DFT results

Crystal & Space group & Theory & Remark & Result \\
\hline
cesium hexafluorostannate (Cs2SnF6) & Fm-3m, No. 225 & PBE & - & total spin moment 0.00 μB/formula unit \\
TiNbF6 & Fm-3m, No. 225 & r²SCAN & doubtful; another spin order may be lower & total magnetization 3.00 μB per formula unit \\
CrGeSbO6 & P-421m, No. 113 & HSE06 & - & total magnetic moment per formula unit 0.00 μB \\
tin monosulfide (SnS) & R-3m, No. 166 & r²SCAN+rVV10 & - & total spin moment per formula unit 0.00 μB \\
Sc2Ti2O7 & C2/m, No. 12 & r²SCANh & - & net magnetic moment 0.00 μB/formula unit \\
manganese tantalate (MnTa2O6) & P42/mnm, No. 136 & PBE+U & other calculations of this phase find no net moment & magnetic moment per formula unit 5.00 μB \\
BaCuSi2P3 & P21/m, No. 11 & r²SCAN & - & magnetic moment 0.00 μB/formula unit \\
Nb3B8 & C2/m & PBE & - & net moment per formula unit 0.00 μB \\